DFT results

Calculations on tin substituting for antimony (SnSb) in L-SbOF with r2SCAN+rVV10 with HSE06 band edges yield a (0/+1) defect level above the top of the valence band of 1.10 eV, a (0/+1) defect level below the bottom of the conduction band of 3.08 eV, a (−1/0) defect level above the top of the valence band of 1.18 eV and a (−1/0) defect level below the bottom of the conduction band of 3.00 eV.
Calculations on a missing gallium atom (VGa) in Ag₂Ga₂TeS₃ (space group #5) with r2SCAN with HSE06 band edges yield a (−2/−1) defect level above the top of the valence band of 1.15 eV, a (−2/−1) defect level below the bottom of the conduction band of 0.76 eV, a (−3/−2) defect level above the top of the valence band of 1.57 eV and a (−3/−2) defect level below the bottom of the conduction band of 0.34 eV.
Calculations on a calcium-on-titanium antisite (CaTi) in CaTi₂O₅ (space group #55) (site 4h at 0.12 0.64 0.5) with HSE06 yield a (+3/+4) defect level above the top of the valence band of 0.44 eV, a (+3/+4) defect level below the bottom of the conduction band of 3.85 eV, a (−2/0) defect level above the top of the valence band of 1.33 eV and a (−2/0) defect level below the bottom of the conduction band of 2.96 eV.
With r2SCAN with HSE06 band edges, we obtain for an interstitial hydrogen atom (Hᵢ) in CuZn₂AlS₄ (space group #121) a (−1/+1) defect level above the top of the valence band of 1.67 eV and a (−1/+1) defect level below the bottom of the conduction band of 1.41 eV.